Simulation summary

We ran r2SCAN on monoclinic Ag1 O8 Ru1 S2 (C2/m) (at a temperature of 300 K) and found that its heat capacity at constant volume (C_v) is 2.17 MJ/(m³ K).
We ran r2SCAN on the 121Sb Mössbauer spectrum of tetragonal Hf2 Sb3 Zn1 (P-4m2) and found that its mean IS (vs. InSb) is 0.77 mm/s.
When trigonal C2 Nb3 Sn2 Zr1 (P3m1) is calculated with r2SCAN, the imaginary part of the interband dielectric function at 3 eV is 16 and the imaginary part of the interband dielectric function at 5 eV is 13.
We ran r2SCAN+U+rVV10 on monoclinic C2 Fe1 O6 Tl2 (C2/m) and found that its average volume per atom is 13.5 Å3/atom.
We ran r2SCAN with HSE06's shift on Sb₁₃As₆Ge₆Se₇₅ glass (remark: a learned potential made the glass) and found that its refractive index (1550 nm) is 2.897.
When tetragonal C1 N2 Ti6 (P4₂/mnm) is calculated with r2SCAN, the average on-site force constant of Ti is 230 N/m, the average on-site force constant of C is 252 N/m and the average on-site force constant of N is 249 N/m.
We ran r2SCAN on orthorhombic Cu3 Ru5 (Amm2) and found that its formation enthalpy is 0.28 eV atom⁻¹.
When Alᵢ in triclinic ordered Ga₀.₅Al₁.₅O₃ (P-1) is calculated with r2SCAN with HSE06 band edges (remark: further charges may be stable), the photoluminescence linewidth at 300 K for recombination of a valence-band hole with the defect in charge state +1 is 0.85 eV.
We ran r2SCAN+rVV10 on La4Sb2PSe (P2/m) and found that its density of states at the Fermi level with spin-orbit coupling is 0.29 per eV per atom.
We ran r2SCAN on hexagonal Ga3 La2 Si1 (P-6m2) and found that its resistivity–mean free path product along the worst axis is 28.5 ×10⁻¹⁶ Ω m².
We ran r2SCAN on orthorhombic Ca1 Zn2 (Imma) and found that its % change in a per 1% change in cell volume is 0.26, its relative change in lattice constant b (%) for a volume expansion of 1% is 0.34 and its per cent change in c-axis length for a unit-cell volume change of 1 per cent is 0.40.
When Tl2OsCl6 (I4/mmm) is calculated with r2SCAN+rVV10, the Os–Cl nearest-neighbor distance is 2.30 angstrom and the Tl–Cl nearest-neighbor distance is 3.39 angstrom.
When cubic Al2 Gd3 Ni6 (Im-3m) is calculated with r2SCAN, the L* (CIELAB colour) is 83, the colour parameter a* is -1, the CIE 1976 b* coordinate is 10 and the CIE 1976 a,b chroma is 10.
When V_Se in orthorhombic Ag1 Sc1 Se3 Sr1 (Pnma) (4c (0.12, 0.25, 0.87)) is calculated with r2SCAN with HSE06 band edges (remark: further charges may be stable), the emission FWHM at 300 K for electron capture in charge state +2 is 0.42 eV.
We ran HSE06 on cubic O8 Sr6 Ti1 (Fm-3m) and found that its theoretical E_g^dir is 4.770 eV.
When trigonal Al1 Hf2 Mn8 Nb1 (P3m1) is calculated with r2SCAN, the bulk modulus K is 87 GPa.